Calculations on a C_O-C_O pair in alpha-Al₂O₃ with HSE (remark: C_O–C_O(+6) may not be converged; a level of C_O–C_O may be missing) yield a spin magnetic moment in the +6 charge state of 0 Bohr magnetons.
Calculations on S_O in wurtzite OZn with HSE (remark: the host may rearrange around S_O(+2)) yield a spin magnetic moment in the +2 charge state of 0 Bohr magnetons.
Calculations on a Cᵢ-Sn_C pair in C (Fd3̄m) with HSE (remark: Sn_C–C_i(-1) may not be converged) yield a spin magnetic moment in the -1 charge state of 1 Bohr magnetons.
With HSE, we obtain for a Zr_Ga-Be_Ga pair in monoclinic Ga₂O₃ a spin magnetic moment in the +1 charge state of 1 Bohr magnetons and a spin magnetic moment in the 0 charge state of 0 Bohr magnetons.
Calculations on As on Ga's site next to a vacancy of Ga in zinc-blende GaAs (F-43m) with HSE (remark: As_Ga–v_Ga can rearrange into a lower defect) yield a spin magnetic moment in the 0 charge state of 1 Bohr magnetons, a spin magnetic moment in the -1 charge state of 0 Bohr magnetons and a spin magnetic moment in the -2 charge state of 1 Bohr magnetons.
Calculations on a Zn_Si-B_Si pair in Si-I with HSE yield a spin magnetic moment in the -1 charge state of 0 Bohr magnetons and a spin magnetic moment in the -2 charge state of 1 Bohr magnetons.
Calculations on Zr on Si's site next to interstitial Li in α-quartz SiO2 (P3221) with HSE yield a spin magnetic moment in the +1 charge state of 0 Bohr magnetons and a spin magnetic moment in the 0 charge state of 1 Bohr magnetons.
Calculations on Sr on Hf's site next to Sr on Hf's site in monoclinic HfO2 (P21/c) with HSE (remark: the host may rearrange around Sr_Hf–Sr_Hf(+1); a lower state of Sr_Hf–Sr_Hf(+1) may be missing) yield a spin magnetic moment in the +1 charge state of 1 Bohr magnetons.
With HSE, we obtain for a vacancy of C next to interstitial H in 3C-SiC (F-43m) a spin magnetic moment in the +1 charge state of 0 Bohr magnetons and a spin magnetic moment in the 0 charge state of 1 Bohr magnetons.
With HSE, we obtain for a V_O-Zn_In pair in bixbyite In₂O₃ a spin magnetic moment in the +1 charge state of 0 Bohr magnetons.
Calculations on a Ti_Zr-Ga_Zr pair in monoclinic O₂Zr (P2₁/c) with HSE (remark: the host may rearrange around Ga_Zr–Ti_Zr(+1); a level of Ga_Zr–Ti_Zr may be missing) yield a spin magnetic moment in the +1 charge state of 2 Bohr magnetons.
With HSE, we obtain for a S_P-N_P pair in ZB InP a spin magnetic moment in the +1 charge state of 0 Bohr magnetons.